DFT results

Formula, Symmetry, Theory, Result
orthorhombic Pt2RuV, Pmmn, r2SCAN with spin–orbit coupling, V orbital moment for magnetization along the c axis 0.012 μB; m_orb(V) for M ∥ b 0.000 μB
NbFe4Zn, F-43m, r2SCAN with spin–orbit coupling, orbital moment of Nb for a-axis magnetisation -0.027 μB; orbital moment of Fe for a-axis magnetisation 0.043 μB
tetragonal Pd9NiMg2, P4/mmm, r2SCAN with spin–orbit coupling, Ni orbital moment for magnetization along the c axis 0.083 μB; orbital moment of Ni for a-axis magnetisation 0.101 μB
trigonal IrRhCaO6, P-31c, r2SCAN with spin–orbit coupling, orbital magnetic moment of rhodium with spins along [120] 0.087 μB
tetragonal Fe3TaTi2, P4/mmm, r2SCAN with spin–orbit coupling, Ti orbital moment for magnetization along the c axis -0.009 μB
cubic InRhCoNb, F-43m, r2SCAN with spin–orbit coupling, orbital moment of Co for a-axis magnetisation 0.053 μB; orbital moment of Rh for a-axis magnetisation 0.007 μB
cubic AuFe4V, F-43m, r2SCAN with spin–orbit coupling, orbital moment of V for a-axis magnetisation -0.017 μB; orbital moment of Fe for a-axis magnetisation 0.032 μB; orbital moment of Au for a-axis magnetisation 0.040 μB
tetragonal PtRhNi2, I-4m2, r2SCAN with spin–orbit coupling, Rh orbital moment for magnetization along the c axis 0.050 μB
tetragonal In5CrMg, P4/mmm, r2SCAN with spin–orbit coupling, Cr orbital moment for magnetization along the c axis -0.033 μB; orbital moment of Cr for a-axis magnetisation -0.024 μB
rhombohedral CrSrF6, R-3, r2SCAN with spin–orbit coupling, Cr orbital moment for magnetization along the c axis -0.022 μB
tetragonal NiVTi, P4/nmm, r2SCAN with spin–orbit coupling, V orbital moment for magnetization along the c axis -0.007 μB; orbital magnetic moment of vanadium with spins along [110] -0.007 μB
tetragonal Al2Pt2Co2MnTi, P-4m2, r2SCAN with spin–orbit coupling, Co orbital moment for magnetization along the c axis 0.030 μB
tetragonal Al2CuIr2CrV2, P-4m2, r2SCAN with spin–orbit coupling, V orbital moment for magnetization along the c axis -0.002 μB
VMoPt2, P4/mmm, r2SCAN with spin–orbit coupling, V orbital moment for magnetization along the c axis -0.017 μB; Pt orbital moment for magnetization along the c axis 0.009 μB; orbital moment of V for a-axis magnetisation 0.000 μB; orbital moment of Pt for a-axis magnetisation 0.004 μB
rhombohedral Rh9Cr2W, R3m, r2SCAN with spin–orbit coupling, W orbital moment for magnetization along the c axis -0.007 μB; orbital moment of W for a-axis magnetisation -0.006 μB
hexagonal VNbSe4, P-6m2, r2SCAN with spin–orbit coupling, Nb orbital moment for magnetization along the c axis -0.003 μB